Simulation summary

At the r2SCAN meta-GGA level, orthorhombic CaIrCd2 [Cmcm] shows a unit cell volume (Z = 4) of 348.8 Å³ and a volume per atom of 21.80 Å³.
According to r2SCAN meta-GGA, orthorhombic ScThB2N2 [Amm2] has a unit cell volume (Z = 2) of 143.9 Å³ and a volume per atom of 11.99 Å³.
At the r2SCAN meta-GGA level, monoclinic SrTiN2O8 [C2/c] shows a unit cell volume (48 atoms) of 552.5 Å³.
According to r2SCAN meta-GGA, tetragonal AuAlSi2 [P4/nmm] has a unit cell volume of 139.3 Å³, a number of atoms in the cell of 8 and a volume per atom of 17.41 Å³.
At the GGA-PBE level, Lu2NCl3 [C2/c] shows a unit cell volume (Z = 4) of 561.8 Å³ and a volume per atom of 23.41 Å³.
According to GGA-PBEsol, SiC [Pnnm] has a unit cell volume (8 atoms) of 86.95 Å³.
According to r2SCAN meta-GGA, tetragonal ZrAl3 (zirconium trialuminide) [P4/mmm] has a unit cell volume (Z = 3) of 207.5 Å³.
According to HSE06+D3(BJ), monoclinic HfZrTiSe4S2 [Cm] has a unit cell volume (Z = 2) of 394.8 Å³ and a volume per atom of 21.94 Å³.
At the r2SCAN meta-GGA level, rhombohedral Zr3TaN4 [R-3m] shows a unit cell volume (hexagonal axes, 24 atoms) of 279.6 Å³ and a volume per atom of 11.65 Å³.
According to GGA-PBE, trigonal RhNiCu [P3m1] has a unit cell volume of 37.82 Å³ and a number of formula units Z of 1.
At the PBE+U level, cubic Mn5ZnO8 [F-43m] shows a unit cell volume of 647.4 Å³, a number of formula units Z of 4 and a volume per atom of 11.56 Å³.
According to r2SCAN meta-GGA, rhombohedral Fe3AlC [R-3m] has a unit cell volume (hexagonal axes, Z = 3) of 166.5 Å³.
According to PET-OMat-S (machine-learned potential), Mg7ZnO8 [P2/m] has a unit cell volume of 155.4 Å³ and a number of atoms in the cell of 16.
At the AM05 level, CuNiCl4 [Cmmm] (remark: doubtful: it relaxed to a cell whose proportions differ from the given one's by over 8%) shows a unit cell volume of 249.5 Å³, a number of formula units Z of 2 and a volume per atom of 20.79 Å³.
At the SevenNet-0 (machine-learned potential) level, cubic Rb2LiYI6 [Fm-3m] shows a unit cell volume (40 atoms) of 1725 Å³.
According to r2SCAN meta-GGA, monoclinic Rh2SbAsSe2 [P2_1] has a unit cell volume of 227.4 Å³ and a number of formula units Z of 2.